First-principles data

Within DFT-r2SCAN, monoclinic PbPd3O8 (Pm, #6) is found to have a unit cell volume (24 atoms) of 306.2 Å³.
monoclinic W2O5I2 (C2/m, #12) was studied in r²SCANh, where its volume of the unit cell equals 366.1 Å³, its number of atoms in the cell equals 18 and its volume per atom equals 20.34 Å³.
Within MACE-MPA-0 (machine-learned potential), RuNiSi4 (R-3m) is found to have a volume of the conventional unit cell (hexagonal axes, Z = 3) of 258.7 Å³.
Within DFT-HSE06, trigonal Hf3TaP4 (P3m1, #156) is found to have a unit cell volume (8 atoms) of 139.0 Å³.